r2SCAN gives Zr3Pd2CuGa3 (space group P-62m) a magnetic moment of 0.00 μ_B/atom.
r2SCAN predicts that rhombohedral BiAc2Po (space group No. 166) has a magnetic moment of 0.00 μ_B/atom.
r2SCAN gives orthorhombic NbLi3O4 (space group No. 42) a magnetic moment of 0.00 μ_B/atom.
r2SCAN predicts that monoclinic CuCl4 (space group No. 14) (remark: the magnetic order is undecided) has a magnetic moment of 0.20 μ_B/atom.